First-principles data

DFT-PBEsol run on Tl2CaMn2Te4 [C2/m] finished: unit cell volume (Z = 2) = 542.9 Å³